{"formula": "tin arsenide", "sg": "#12", "xc": "r2SCAN meta-GGA", "heat of formation [eV per atom]": -0.08}
{"formula": "TaW", "sg": "#67", "xc": "AM05", "volume per atom [Å³ per atom]": 16.5}
{"formula": "CaMnAlIn2", "sg": "#123", "case": "in the unit cell of BaMnAlIn2", "xc": "PBEsol+SOC", "remark": "doubtful: the run may have ended in a false, metastable or unconverged electronic or spin state", "magnetization M [μB/atom]": 0.21}
{"formula": "CaAu5", "sg": "F-43m", "xc": "r2SCAN meta-GGA", "position of the reflectivity dip [nm]": 520, "R at the reflectance dip [%]": 52}
{"formula": "BaP3", "sg": "#12", "case": "N(P) defect, 8j, frac. coords. 0.08 0.27 0.71", "xc": "HSE06 hybrid DFT", "trap level E_t − E_v (+1/0) [eV]": 0.11, "trap depth E_c − E_t (+1/0) [eV]": 1.05}
{"formula": "SrCa3Au", "sg": "#221", "xc": "r2SCAN meta-GGA", "V_zz at the Sr nucleus [×10²¹ V/m²]": 0.00, "V_zz at the Au nucleus [×10²¹ V/m²]": 0.00}
{"formula": "Nb4Mn6CoSi", "sg": "#164", "case": "(01-11) face, NM calculation", "xc": "DFT (PBEsol)", "surface formation energy [J/m2]": 3.34}
{"formula": "Sc4Bi2PSe", "sg": "#10", "xc": "r2SCAN meta-GGA", "plasma frequency ω_p [eV]": 3.32, "Fermi velocity v_F (rms) [×10⁵ m/s]": 5.03, "ρ_0λ product [×10⁻¹⁶ Ω m²]": 23.3, "lowest plasma frequency ω_p [eV]": 2.75, "maximum plasma frequency [eV]": 3.61, "ρλ along the most favorable axis [×10⁻¹⁶ Ω m²]": 20.5}
{"formula": "Y2Sc2AlN5", "sg": "#160", "xc": "CAM-B3LYP+SOC", "computed E_gap [eV]": 3.94}
{"formula": "V6ZnGa2", "sg": "#2", "xc": "r2SCAN meta-GGA", "maximum sphere-projected spin moment [μB]": 1.33}
{"formula": "La2Ni4GaP3", "sg": "#115", "case": "(0 0 1) face, outermost layer half a plane of Ni, subsurface GaP", "xc": "r2SCAN meta-GGA", "work function Φ [eV]": 4.54}
{"formula": "Ba4O3F2", "sg": "#12", "case": "300 K", "xc": "r2SCAN meta-GGA", "phonon frequency at 50% of cumulative κ_lat (grain size 100 nm) [cm⁻¹]": 55, "phonon frequency at 90% of cumulative κ_lat (grain size 100 nm) [cm⁻¹]": 191}
{"formula": "CaPuO4", "sg": "#166", "case": "neutral V(O) defect (10-fold site), supercell of 24 atoms", "xc": "PBEsol+SOC", "total spin moment m_s of the cell [μB]": 9.036, "largest local spin magnetic moment μ_spin [μB]": 2.855, "maximum on-site orbital magnetic moment (absolute value) [μB]": 2.327}
{"formula": "Pt2CuGa", "sg": "I4/mmm", "case": "(112) surface", "xc": "RPBE", "E_ad of H using RPBE [eV]": -0.40, "E_ad of S using RPBE [eV]": -0.88, "RPBE adsorption energy of H relative to that of S [eV]": 0.48}
{"formula": "Fe2Co8Ni", "sg": "#12", "xc": "r2SCAN meta-GGA", "volume per atom [Å³ per atom]": 11.0}
{"formula": "MgHg2Se2S", "sg": "#36", "xc": "r2SCAN+rVV10", "magnetization M [μB/atom]": 0.00}
{"formula": "chromium disilicide", "sg": "#139", "xc": "r2SCAN meta-GGA", "C_abs/V of a small sphere in water (400–700 nm) [μm²/μm³]": 3.6, "C_abs/V of a small sphere in water (700–1350 nm) [μm²/μm³]": 1.5}
{"formula": "YbAuSb", "sg": "#186", "case": "(10-10) face, film thickness 4.0 Å", "xc": "DFT (PBEsol)", "work function Φ [eV]": 4.01}
{"formula": "MoTe2(0001) (P63/mmc) on CaMg2Bi2(0001) (P-3m1)", "xc": "r2SCAN+rVV10", "interfacial work of separation [J/m2]": 0.38, "shortest nearest-neighbor distance across the interface [angstrom]": 3.07}
{"formula": "BaZrO3(110) (Pm-3m)/Zn2SnO4(010) (Imma) [spinel (110)] junction", "xc": "r2SCAN+rVV10 with HSE06 band edges", "VBM of the film relative to the substrate [eV]": -0.194, "CBM of the film relative to the substrate [eV]": 1.67}
{"formula": "LiSr2OsO6", "sg": "#87", "case": "(1 1 2) face", "xc": "r2SCAN meta-GGA", "work function Φ [eV]": 4.71}
{"formula": "Y3Ni2Ge2", "sg": "Immm", "xc": "r2SCAN meta-GGA", "volume per atom [Å³ per atom]": 20.6}
{"formula": "BaSb3", "sg": "#12", "case": "conduction electrons", "xc": "r2SCAN + SOC", "remark": "The undoped crystal's own electrons and holes change the coefficient by 10 μV/K or more up to 10²⁰ per cm³ at 300 K, up to 10²¹ at 600 K and up to 10²¹ at 900 K, and the second set's often at heavier doping and lower temperature too. Those values, of which some even have their sign reversed, hang on the overlap, and on giving electrons and holes the same relaxation time. r2SCAN can close a real gap. HSE06 gives these bands no gap", "Seebeck coefficient S at T = 300 K and doping concentration 1e+18 cm⁻³ [μV K⁻¹]": 2, "Seebeck coefficient S at T = 300 K and doping concentration 1e+19 cm⁻³ [μV K⁻¹]": 2, "Seebeck coefficient S at T = 300 K and doping concentration 1e+20 cm⁻³ [μV K⁻¹]": -1, "Seebeck coefficient S at T = 300 K and doping concentration 1e+21 cm⁻³ [μV K⁻¹]": -24}
{"formula": "Li2AgUSe4", "sg": "P2/m", "xc": "r2SCAN meta-GGA", "magnetization M [μB/atom]": 0.00}